At the r2SCAN+rVV10 level, In2NbCl4F2 in C2/m shows a unit-cell volume of 419.2 Å³ and a number of formula units Z of 2.
At the PBEsol level, AlGaSb2 in No. 160 shows a unit-cell volume (hexagonal axes) of 347.5 Å³ and a number of formula units Z of 3.
According to PBE, Co2CaB2 in No. 70 has a unit-cell volume of 486.4 Å³, a number of formula units Z of 8 and a volume per atom of 12.16 Å³.
According to PBEsol, In2SnSTe2 in P3m1 has a unit-cell volume of 163.9 Å³, a number of formula units Z of 1 and a volume per atom of 27.32 Å³.
According to r2SCAN+rVV10, Tl3SCl in Pnma has a unit-cell volume (20 atoms) of 585.2 Å³.
According to r²SCAN, Ta2N3 in No. 63 has a unit-cell volume of 209.2 Å³ and a number of formula units Z of 4.
According to rev-vdW-DF2, Ge2SbAlSe5 in No. 156 has a unit-cell volume of 210.3 Å³ and a number of atoms in the cell of 9.
According to PBE, TaLi2SbO6 in No. 146 has a unit-cell volume (hexagonal axes) of 327.5 Å³, a number of formula units Z of 3 and a volume per atom of 10.92 Å³.